DFT results

With r2SCAN, we obtain for Fe11Mo6C5 [#12] a magnetic moment of 28.28 μB per formula unit. With PBEsol, we obtain for K2FeO4 [Cmcm] (remark: another spin order may be lower) a magnetic moment per formula unit of 2.00 μB. Calculations on Ta8N13 [#25] with r2SCAN yield a magnetic moment of 0.00 μB/formula unit. With r2SCAN, we obtain for AlMn5Ta2B2 [#127] a total magnetic moment of 7.39 μB per formula unit. With PBE, we obtain for Sr2SiMnO6 [P-3m1] (remark: not the ground state) a net magnetic moment of 3.0 μB per formula unit. With PBE, we obtain for Mn2CuKS3 [#69] a magnetic moment of 0.00 μB per formula unit. Calculations on ullmannite-type PdSbSe with r2SCAN+rVV10 yield a net magnetic moment of 0.00 μB/formula unit. Calculations on IrFe5 [#65] with PBEsol yield a magnetic moment per formula unit of 12.95 μB.